PBEsol+DMFT gives Ta3MoSi2 (tantalum molybdenum silicide) (No. 42) a Sommerfeld constant of 12.348 mJ/(mol K²).
DFT-r2SCAN gives CuAu4Zn2Al (R-3m) an energy above the hull (EAH) of 23 meV/atom, a cohesion energy of 3.24 eV per atom, a N(EF) of 0.24 per eV per atom, an unrenormalised electronic heat capacity coefficient of 4.64 mJ/(mol K²), a theoretical density of 13.59 g cm⁻³ and a formation energy per atom including spin-orbit coupling of -0.235 eV per atom.
r2SCAN+rVV10 gives amorphous 66.7SnO2–11.1In2O3–22.2WO3 (mol%) (remark: a learned potential made the glass) a S_vib(300 K) of 2.42 k_B per atom and a ZPE of 69.5 meV/atom.
Measurements on FeTe2 (Pnnm) find a cohesive energy of 3.02 eV per atom (atomization enthalpy at 298 K, from formation enthalpy) and a formation enthalpy of -17.2 kcal/mol, or -0.249 eV/atom (298 K). Measurements on FeTe2 (frohbergite, Pnnm) find a density of 8.057 g/cm³ (calculated from X-ray cell). DFT-r2SCAN predicts that FeTe2 (iron telluride) (No. 12) has an energy above the hull (EAH) of 55 meV/atom, a cohesion energy of 3.10 eV per atom, a N(EF) of 0.49 per eV per atom, an unrenormalised electronic heat capacity coefficient of 3.45 mJ/(mol K²), a theoretical density of 6.79 g cm⁻³ and a formation energy per atom including spin-orbit coupling of -0.031 eV per atom.